With r2SCAN, we obtain for Sc$_5$PtAg$_4$ [P4/mmm] a mean atoms-in-molecules (AIM) charge on Sc of 1.58 e, a mean atoms-in-molecules (AIM) charge on Pt of -1.94 e and a mean atoms-in-molecules (AIM) charge on Ag of -1.49 e.

Calculations on Cs2CdBiH [P21/m] with r2SCAN+rVV10 yield a mean atoms-in-molecules (AIM) charge on Cs of 0.71 e, a mean atoms-in-molecules (AIM) charge on Cd of 0.17 e, a mean atoms-in-molecules (AIM) charge on Bi of -1.06 e and a mean atoms-in-molecules (AIM) charge on H of -0.54 e.

Calculations on RbKAgAs [P2$_1$/m] with r2SCAN+rVV10 yield a mean atoms-in-molecules (AIM) charge on Rb of 0.72 e, a mean atoms-in-molecules (AIM) charge on K of 0.75 e, a mean atoms-in-molecules (AIM) charge on Ag of -0.25 e and a mean atoms-in-molecules (AIM) charge on As of -1.22 e.

With r2SCAN, we obtain for Ba$_4$AgAu$_3$ [Pmm2] a mean atoms-in-molecules (AIM) charge on Ba of 1.18 e, a mean atoms-in-molecules (AIM) charge on Ag of -0.97 e and a mean atoms-in-molecules (AIM) charge on Au of -1.26 e.

Calculations on Ba$_2$CdThTe$_5$ [Cmc2$_1$] with r2SCAN+rVV10 yield a mean atoms-in-molecules (AIM) charge on Ba of 1.42 e, a mean atoms-in-molecules (AIM) charge on Cd of 0.52 e, a mean atoms-in-molecules (AIM) charge on Th of 2.04 e and a mean atoms-in-molecules (AIM) charge on Te of -1.08 e.

With r2SCAN+rVV10, we obtain for Ba6Si2I3Br [C2/m] a mean atoms-in-molecules (AIM) charge on Ba of 1.28 e, a mean atoms-in-molecules (AIM) charge on Si of -2.11 e, a mean atoms-in-molecules (AIM) charge on I of -0.86 e and a mean atoms-in-molecules (AIM) charge on Br of -0.87 e.

Calculations on LaRhAl$_{11}$ [C2/m] with r2SCAN yield a mean atoms-in-molecules (AIM) charge on La of 1.28 e, a mean atoms-in-molecules (AIM) charge on Rh of -3.78 e and a mean atoms-in-molecules (AIM) charge on Al of 0.23 e.

With r2SCAN+rVV10, we obtain for RbTlMgBr6 [P312] a mean atoms-in-molecules (AIM) charge on Rb of 0.86 e, a mean atoms-in-molecules (AIM) charge on Tl of 1.18 e, a mean atoms-in-molecules (AIM) charge on Mg of 1.71 e and a mean atoms-in-molecules (AIM) charge on Br of -0.63 e.

Calculations on calcium diamide [P2$_1$/c] with r2SCAN yield a mean atoms-in-molecules (AIM) charge on Ca of 1.57 e, a mean atoms-in-molecules (AIM) charge on N of -1.39 e and a mean atoms-in-molecules (AIM) charge on H of 0.30 e.

With r2SCAN+U, we obtain for Ni$_2$Ti$_3$V(PO$_4$)$_6$ [P1] a mean atoms-in-molecules (AIM) charge on Ni of 1.46 e, a mean atoms-in-molecules (AIM) charge on Ti of 2.38 e, a mean atoms-in-molecules (AIM) charge on V of 2.08 e, a mean atoms-in-molecules (AIM) charge on P of 3.91 e and a mean atoms-in-molecules (AIM) charge on O of -1.48 e.

With r2SCAN, we obtain for Ca$_2$IrAg [P4/mmm] a mean atoms-in-molecules (AIM) charge on Ca of 1.30 e, a mean atoms-in-molecules (AIM) charge on Ir of -1.69 e and a mean atoms-in-molecules (AIM) charge on Ag of -0.91 e.

Calculations on V$_6$CS$_2$ [C2/m] with r2SCAN yield a mean atoms-in-molecules (AIM) charge on V of 0.81 e, a mean atoms-in-molecules (AIM) charge on C of -1.80 e and a mean atoms-in-molecules (AIM) charge on S of -1.52 e.

With r2SCAN, we obtain for Sc2PdSi3 [Cm] a mean atoms-in-molecules (AIM) charge on Sc of 1.51 e, a mean atoms-in-molecules (AIM) charge on Pd of -1.28 e and a mean atoms-in-molecules (AIM) charge on Si of -0.58 e.

With r2SCAN+rVV10, we obtain for Na$_3$Tl$_2$InI$_6$ [C2/m] a mean atoms-in-molecules (AIM) charge on Na of 0.87 e, a mean atoms-in-molecules (AIM) charge on Tl of 0.59 e, a mean atoms-in-molecules (AIM) charge on In of 0.64 e and a mean atoms-in-molecules (AIM) charge on I of -0.74 e.

With r2SCAN, we obtain for Nb12ZnIn3 [Pmmm] a mean atoms-in-molecules (AIM) charge on Nb of 0.26 e, a mean atoms-in-molecules (AIM) charge on Zn of -0.71 e and a mean atoms-in-molecules (AIM) charge on In of -0.80 e.

With r2SCAN, we obtain for TaRhAuZn [P4mm] a mean atoms-in-molecules (AIM) charge on Ta of 1.19 e, a mean atoms-in-molecules (AIM) charge on Rh of -0.85 e, a mean atoms-in-molecules (AIM) charge on Au of -0.79 e and a mean atoms-in-molecules (AIM) charge on Zn of 0.45 e.

With r2SCAN, we obtain for TaNb$_3$Mo [Cm] a mean atoms-in-molecules (AIM) charge on Ta of 0.09 e, a mean atoms-in-molecules (AIM) charge on Nb of 0.16 e and a mean atoms-in-molecules (AIM) charge on Mo of -0.57 e.

Calculations on Ba$_3$Y$_3$ScSe$_8$ [R-3m] with r2SCAN+rVV10 yield a mean atoms-in-molecules (AIM) charge on Ba of 1.32 e, a mean atoms-in-molecules (AIM) charge on Y of 1.89 e, a mean atoms-in-molecules (AIM) charge on Sc of 1.78 e and a mean atoms-in-molecules (AIM) charge on Se of -1.42 e.

With r2SCAN, we obtain for Ti$_6$CoSn$_2$ [P-62m] a mean atoms-in-molecules (AIM) charge on Ti of 0.97 e, a mean atoms-in-molecules (AIM) charge on Co of -2.40 e and a mean atoms-in-molecules (AIM) charge on Sn of -1.70 e.

With r2SCAN+rVV10, we obtain for Ba$_3$Pd$_2$Sb$_3$ [Cmcm] a mean atoms-in-molecules (AIM) charge on Ba of 1.23 e, a mean atoms-in-molecules (AIM) charge on Pd of -0.74 e and a mean atoms-in-molecules (AIM) charge on Sb of -0.74 e.

With r2SCAN, we obtain for Pd$_2$Sc$_2$O$_7$ [Fd-3m] a mean atoms-in-molecules (AIM) charge on Pd of 1.53 e, a mean atoms-in-molecules (AIM) charge on Sc of 2.15 e and a mean atoms-in-molecules (AIM) charge on O of -1.05 e.

Calculations on MnPd$_7$As$_2$Te$_2$ [I4/mmm] with r2SCAN yield a mean atoms-in-molecules (AIM) charge on Mn of 0.96 e, a mean atoms-in-molecules (AIM) charge on Pd of -0.22 e, a mean atoms-in-molecules (AIM) charge on As of 0.19 e and a mean atoms-in-molecules (AIM) charge on Te of 0.11 e.

Calculations on CaTi$_4$Se$_8$ [R-3m] with r2SCAN yield a mean atoms-in-molecules (AIM) charge on Ca of 1.51 e, a mean atoms-in-molecules (AIM) charge on Ti of 1.68 e and a mean atoms-in-molecules (AIM) charge on Se of -1.03 e.

Calculations on TlAgHg$_2$Cl$_8$ [P-1] with r2SCAN+rVV10 yield a mean atoms-in-molecules (AIM) charge on Tl of 1.38 e, a mean atoms-in-molecules (AIM) charge on Ag of 0.65 e, a mean atoms-in-molecules (AIM) charge on Hg of 0.93 e and a mean atoms-in-molecules (AIM) charge on Cl of -0.49 e.